Simulation summary

With r²SCAN+rVV10 shifted to the HSE06 gap, we obtain for triclinic C7H9N2NaO6 (space group P-1) a refractive index at 589 nm (at 11° from a) of 1.61, a refractive index at 589 nm (at 36° from c) of 2.02 and a refractive index at 589 nm (at 25° from b) of 2.09.

With LDA, we obtain for a neutral copper self-interstitial in rhombohedral CuInTe2 (space group R3m) (28-atom cell, from the pure elements) (remark: doubtful: it includes the strain energy of another functional's geometry) a formation energy of 0.73 eV.

Calculations on orthorhombic BaCoO2 (space group Cmme) with GGA-PBEsol yield a longest distance from Ba to its first shell of neighbours of 3.245 Å.

Calculations on Ca2LaN (space group R-3m) with r²SCAN, with independent particles yield a film's extinction coefficient k at 365 nm of 1.15 and a film's refractive index n at 365 nm of 1.93.

With r²SCAN, we obtain for the hexagonal Co5Y (20-21) surface (space group P6/mmm) a surface energy of 2.08 J/m².

With r²SCAN, we obtain for orthorhombic In2Sn6Sr (space group Cmmm) an interband ε2 (3 eV) of 9.9 and an interband ε2 (5 eV) of 2.9.

With HSE, we obtain for monoclinic S2TeZn3 (space group Cc) a magnetic moment of 0.00 μB per atom.

Calculations on trigonal BGaNSb (space group P3m1) with GGA-PBEsol yield a lowest optical phonon at the zone centre (negative if imaginary) of 65.58 cm⁻¹, a resistivity from phonons at 300 K (in the basal plane) of 33.62 μΩ cm, a resistivity from phonons at 300 K (along c) of 80.90 μΩ cm, an electron-phonon coupling constant λ of 0.321 and an electrons' mean free path at 300 K of 10.03 nm.

Calculations on rhombohedral GaO8V3Zn2 (space group R-3) with r²SCAN+U yield a bulk over shear modulus of 2.45, a longitudinal sound speed of 7.39 km/s, a transverse sound speed of 3.80 km/s, a mean sound speed of 4.25 km/s, a Debye temperature of 577 K and a minimum lattice thermal conductivity of 1.7 W/(m K).

Calculations on orthorhombic AgInO4Pd (space group Imma) with r²SCAN yield an electrons per atom (filled shells, Ag 4d) of 9.8, a band centre from the valence band top (filled shells, Ag 4d) of -2.01 eV, an electrons per atom (filled shells, Pd 4d) of 7.9, a band centre from the valence band top (filled shells, Pd 4d) of -4.10 eV, an electrons per atom (filled shells, In 5s) of 0.6 and a band centre from the valence band top (filled shells, In 5s) of -5.29 eV.

Calculations on Ba3MnSb2O6 (space group P-3) with GGA-PBEsol yield a density of states within about 0.4 eV of the Fermi level of 0.199 states/eV per atom, a spin polarisation near the Fermi level of 18.69 % and a largest spin moment on one atom of 3.848 μB.

Calculations on NdPt3B (space group P4mm) with r²SCAN with spin–orbit coupling (remark: The undoped crystal's own electrons and holes change the coefficient by 10 μV/K or more up to 10²¹ per cm³ at 300 K, up to 10²¹ at 600 K and up to 10²¹ at 900 K, and the second set's often at heavier doping and lower temperature too. Those values, of which some even have their sign reversed, hang on the overlap, and on giving electrons and holes the same relaxation time. r2SCAN can close a real gap. In the DFT code and without spin-orbit coupling, HSE06 gives these bands no gap) yield a undoped conductivity over relaxation time (300 K) of 290 ×10¹⁸ per Ω m s, a undoped conductivity over relaxation time (600 K) of 290 ×10¹⁸ per Ω m s and a undoped conductivity over relaxation time (900 K) of 290 ×10¹⁸ per Ω m s.

Calculations on monoclinic Pd4Sb4Ti2Zr (space group Pm) with r²SCAN yield a mean Bader charge (Zr) of 1.62 e, a mean Bader charge (Ti) of 1.34 e, a mean Bader charge (Pd) of -0.67 e and a mean Bader charge (Sb) of -0.41 e.

With r²SCAN, we obtain for triclinic Ag4F7Pd (space group P1) a shear modulus of 10.0 GPa, a Young's modulus of 28.6 GPa, a Poisson ratio of 0.43, a density of 6.48 g/cm³, a hydrostatic bulk modulus of 62.7 GPa and a universal anisotropy index of 2.8.

With HSEsol, we obtain for tetragonal Cd8Mg8SnTe32Zn15 (space group P-4) a theoretical band gap with spin-orbit coupling of 1.19 eV, a density of 5.24 g/cm³ and an energy above competing phases of 32 meV/atom.

Calculations on monoclinic CsK2SnTe3 (space group P2_1/c) with r²SCAN+rVV10 yield a density of 4.05 g/cm³, an energy above competing phases of 6 meV/atom and a cohesive energy of 2.95 eV/atom.

With r²SCAN, we obtain for monoclinic Ag2Br4Pb (space group C2/m) (+1.5% biaxial strain in the (010) plane, other dimensions held) (remark: doubtful: it relaxed to a cell whose proportions differ from the given one's by over 8%) a theoretical smallest direct gap of 2.968 eV.

Calculations on Mn2PaSe6 (space group C2/m) with r²SCAN+rVV10 yield a sizes of spin moments (with spin-orbit coupling, Mn) of 3.62 μB, a sizes of spin moments (with spin-orbit coupling, Pa) of 0.17 μB and a net spin moment (with spin-orbit coupling) of 7.00 μB per formula unit.

With HSE, we obtain for a (100) film of YZnSn2 (about 9 Å thick, with Ge for the outermost Sn) a theoretical band gap of 0.00 eV.

Calculations on monoclinic ordered Sb2Se2Te0.5S0.5 (space group P2/m) (-1.5% biaxial strain in the (001) plane) with MACE-MPA-0+D3(BJ) (machine-learned potential) yield an energy relative to the unstrained cell of 2.205 meV/atom and a mean in-plane stress, positive in tension of -0.906 GPa.

Calculations on tetragonal Au2Se2Sr (space group I4_1/amd) with r²SCAN+rVV10 yield a mean Bader charge (Sr) of 1.54 e, a mean Bader charge (Au) of -0.05 e and a mean Bader charge (Se) of -0.72 e.

With HLE16, we obtain for the (11-20) surface of Pb4GeTe5 (space group R-3m) (4.5 Å film) a surface electron affinity of 4.09 eV.

Calculations on Ag2Te3 (space group Immm) with r²SCAN+rVV10 yield a plasma frequency of 6.17 eV, a rms Fermi velocity of 12.6 ×10⁵ m/s, a resistivity times mean free path of 16.9 ×10⁻¹⁶ Ω m², a lowest plasma frequency of 0.96 eV, a highest plasma frequency of 8.42 eV and a resistivity times mean free path along best axis of 9.92 ×10⁻¹⁶ Ω m².

Calculations on hexagonal As2MnSc3Zr3 (space group P-62m) with r²SCAN yield a plasma frequency of 1.99 eV, a rms Fermi velocity of 2.25 ×10⁵ m/s, a resistivity times mean free path of 31.1 ×10⁻¹⁶ Ω m², a lowest plasma frequency of 1.40 eV, a highest plasma frequency of 2.82 eV and a resistivity times mean free path along best axis of 15.9 ×10⁻¹⁶ Ω m².